Simulation summary

DFT (PBE) run on PrSbTe (P4/nmm, no. 129) (remark: other calculations of this phase find no net moment) finished: magnetic moment per formula unit = 1.96 μB
r²SCAN+U+rVV10 run on Br6KMgTi (Cc, no. 9) finished: magnetic moment per formula unit = 1.00 μB
r2SCAN meta-GGA run on Ge2O6Ti (Pnnm, no. 58) finished: magnetic moment per formula unit = 0.00 μB
r2SCAN meta-GGA run on N2ZnZr (I4_1/amd, no. 141) finished: magnetic moment per formula unit = 0.00 μB